1. Ga3AsSb2 [Imm2]: DFT-PBE unit cell volume (Z = 2) 334.4 Å³, volume per atom 27.87 Å³
2. Br3 Li1 [R-3m]: r2SCAN+rVV10 unit cell volume (hexagonal axes) 331.1 Å³, number of formula units Z 3
3. Al1 Mn3 Pt12 [P-6m2]: DFT-PBE unit cell volume (16 atoms) 241.6 Å³
4. Ge1 Mo1 V6 [Pm-3]: OFR2 unit cell volume (8 atoms) 108.0 Å³, volume per atom 13.50 Å³